Simulation summary

crystal & symmetry & method & result \\
\hline
Ho4OsCu3 & Im-3m & r2SCAN & unit cell volume (16 atoms) 316.5 Å³ \\
BaPbCr$_2$O$_5$ & P1 & r2SCAN+U & unit cell volume 269.8 Å³; number of atoms in the cell 18; volume per atom 14.99 Å³ \\
InGaV$_2$O$_8$ & C2/m & HSE06 & unit cell volume (24 atoms) 300.7 Å³ \\
NiAl$_7$ & P$\bar{6}$m2 & PBEsol & unit cell volume 122.2 Å³; number of atoms in the cell 8 \\